Simulation summary

Q: What does r2SCAN+U give for LiNbO3-type NiO₃Pb?
A: The net moment per formula unit is 0.00 μB.

Q: What does r2SCAN+U give for CaCoP2O7 [P21/c]?
A: The net moment per formula unit is 0.00 μB.

Q: What does r2SCAN+U+rVV10 give for Br₆RbTlW [P3̄1c]?
A: The net moment per formula unit is 2.00 μB.

Task: estimate the r²SCAN result for F₁₈Fe₃K₄Na₅ [P3̄m1] (remark: another spin order may be lower).
Answer: net moment per formula unit 15.0 μB

Q: What does r2SCAN+rVV10 give for BiAsO4 [I41/amd]?
A: The net moment per formula unit is 0.00 μB.

Task: estimate the PBEsol+SOC result for GdNi₄Si [Cmmm].
Answer: net moment per formula unit 7.02 μB

Task: estimate the HSE06 result for NaCa3Ag2Sb3 [Amm2].
Answer: net moment per formula unit 0.00 μB

Task: estimate the r²SCAN result for Chevrel-phase Mo₆Se₈Tl.
Answer: net moment per formula unit 0.00 μB